| formula | space group | theory | unit cell volume [Å³] | number of formula units Z | volume per atom [Å³] |
|---|---|---|---|---|---|
| fluorite-type scandium(II) hydride | - | PBEsol | 105.7 | 4 | 8.807 |
| B2 LiMg | Pm-3m | PET-MAD-S 1.6 (machine-learned potential) | 40.36 | 1 | 20.18 |